r2SCAN gives the Hf-Li-In compound Hf2LiIn (P4/mmm) a product of resistivity and electron mean free path in the ab plane of 25.07 10⁻¹⁶ Ω m² and a ρλ along the c-axis of 21.25 10⁻¹⁶ Ω m².
r2SCAN predicts that the Ba-Mg-Cu compound BaMgCu2 (R-3m) (on the lattice of BaMgAu2) has a product of resistivity and electron mean free path in the ab plane of 13.21 10⁻¹⁶ Ω m² and a ρλ along the c-axis of 23.43 10⁻¹⁶ Ω m².
PBEsol gives zirconium titanium antimonide (ZrTiSb) (P4/nmm) a product of resistivity and electron mean free path in the ab plane of 14.34 10⁻¹⁶ Ω m², a ρλ along the c-axis of 33.57 10⁻¹⁶ Ω m² and a ν (Hill average) of 0.343.
PBEsol predicts that NiAs-type titanium arsenide (at 2 GPa) has a product of resistivity and electron mean free path in the ab plane of 16.70 10⁻¹⁶ Ω m² and a ρλ along the c-axis of 8.937 10⁻¹⁶ Ω m².
PBEsol gives the Zn-Ti-Mo compound ZnTi2Mo (P4/mmm) a product of resistivity and electron mean free path in the ab plane of 8.131 10⁻¹⁶ Ω m², a ρλ along the c-axis of 11.11 10⁻¹⁶ Ω m², a ν (Hill average) of 0.358, a polycrystalline P-wave velocity of 5.404 km/s, a polycrystalline shear wave velocity of 2.539 km/s and a Debye temperature (elastic) of 343.1 K.
PBEsol gives the Y-Zr-Ag compound Y2ZrAg3 (P-3m1) a product of resistivity and electron mean free path in the ab plane of 10.79 10⁻¹⁶ Ω m², a ρλ along the c-axis of 11.60 10⁻¹⁶ Ω m², a ν (Hill average) of 0.386, a polycrystalline P-wave velocity of 3.905 km/s, a polycrystalline shear wave velocity of 1.680 km/s and a Debye temperature (elastic) of 202.5 K.
r2SCAN predicts that NiAs-type aluminum arsenide has a product of resistivity and electron mean free path in the ab plane of 38.13 10⁻¹⁶ Ω m² and a ρλ along the c-axis of 26.65 10⁻¹⁶ Ω m².
PBEsol predicts that the Ag-Ni-Al compound Ag2NiAl3 (P4/mmm) has a product of resistivity and electron mean free path in the ab plane of 12.88 10⁻¹⁶ Ω m², a ρλ along the c-axis of 17.02 10⁻¹⁶ Ω m², a ν (Hill average) of 0.355, a polycrystalline P-wave velocity of 5.137 km/s, a polycrystalline shear wave velocity of 2.437 km/s and a Debye temperature (elastic) of 335.0 K.